Computed values

Compound & Space group & Case & Method & Mean separation ⟨d⟩ between gallium and its 2 closest neighbors [Å] & Mean separation ⟨d⟩ between aluminum and its 2 closest neighbors [Å] \\
\hline
Al2Ga2N2PAs & Cm & 2 + 2 superlattice & r2SCAN & 2.072 & 1.978 \\